With r2SCAN, we obtain for WCu2O6 [P-1] a cell volume of 216.7 Å³, a number of formula units Z of 2 and a volume per atom of 12.04 Å³.

With PBE, we obtain for SnSi4 [C2] a cell volume of 462.9 Å³, a number of formula units Z of 4 and a volume per atom of 23.15 Å³.

Calculations on PaNa3Se4 [Cmmm] with r²SCAN+rVV10 yield a cell volume (Z = 2) of 406.7 Å³.

With r2SCAN, we obtain for Ti2Nb3CN4 [P-6m2] a cell volume of 106.0 Å³ and a number of formula units Z of 1.